| formula | space group | theory | volume per atom [Å³/atom] |
|---|---|---|---|
| As2CsNi2 | I4/mmm, #139 | r²SCAN | 23 |